Simulation summary

Crystal; Space group; Method; Remark; E_f [eV per atom]; measured
ZnGa2Br8; C2/m, no. 12; r²SCAN+rVV10; -; -0.93; -
TaNbN; P31m, no. 157; DFT-HSE06; doubtful: it includes the strain energy of another functional's geometry; -1.05; -
Zr3NbCN3; Amm2, no. 38; DFT-r2SCAN; -; -1.57; -
WRu2Ni; P4/mmm, no. 123; RPA@r²SCAN; -; 0.00; -
A15 Ti3Au; -; DFT-PBEsol; -; -0.41; -
Mg7In; Fm-3m, no. 225; DFT-HSE06; doubtful: it includes the strain energy of another functional's geometry; -0.03; -
MnGaSn; I4mm, no. 107; RPA@PBEsol; "not the ground state; doubtful: it includes the strain energy of another functional's geometry"; 0.10; -
Th3Ni2B2C3; I4/mmm, no. 139; DFT-r2SCAN; -; -0.54; -
Mg2Cd5Se2Te5; R3m, no. 160; DFT-r2SCAN; -; -0.77; -
double perovskite Cs2AgCrBr6; -; r²SCAN+U+rVV10; -; -1.35; -
SrNi2ZnF8; Cmmm, no. 65; DFT-PBEsol; -; -2.30; -
Ba2SrIn2As4; C2/m, no. 12; r²SCAN+D3(BJ)-ATM+SOC; doubtful: it includes the strain energy of another functional's geometry; -1.07; -
RaYb2F8; C2/m, no. 12; DFT-r2SCAN; -; -4.17; -
ZrTi4Co5; P4/mmm; DFT-r2SCAN; -; -0.37; -
Y6NiPdAg4; C2/m, no. 12; WC; doubtful: it includes the strain energy of another functional's geometry; -0.42; -
NbW3S8; Pmm2, no. 25; r²SCAN+rVV10; -; -0.98; -
tetragonal BaC2; -; optB86b-vdW; -; -0.01; formation enthalpy = -74.057 kJ/mol, or -0.25585 eV/atom (298 K)
Mg2Ir2Ga; Immm, no. 71; DFT-r2SCAN; -; -0.49; -
ScInS2; R-3m; rSCAN; doubtful: it includes the strain energy of another functional's geometry; -1.53; -
PbCoBr4; Cmcm, no. 63; r²SCAN+U+rVV10; -; -0.79; -
L12 TiZn3; Pm-3m; RPA@r²SCAN; -; -0.20; -
GaGeAt; Cmcm, no. 63; r²SCAN+rVV10; -; -0.18; -
Mo6RhAl; Pm-3, no. 200; DFT-HSE06; -; -0.10; -
cubic ZnO2; -; DFT-r2SCAN; -; -0.89; formation enthalpy = -300 kJ/mol
Ho(NO3)3; P21/c; r²SCAN+rVV10; -; -1.10; -
LaOs2; P63/mmc; HSE06, corrected for spin-orbit coupling; -; -0.02; -
Ca16GeV15O48; P-1, no. 2; r²SCAN+U; -; -2.92; -
Y4Rh3Pd; P4/mmm, no. 123; DFT-r2SCAN; -; -0.88; -
AgCuHgGeSe4; I-4, no. 82; r²SCAN+rVV10; -; -0.25; -
KFe(SeO4)2; C2/m, no. 12; r²SCAN+U; -; -1.24; -
RuNi2Si3; P4/mmm, no. 123; MACE-MPA-0 (machine-learned potential); -; -0.41; -
ZnHfN2; P3m1, no. 156; RPA@r²SCAN; -; -1.10; -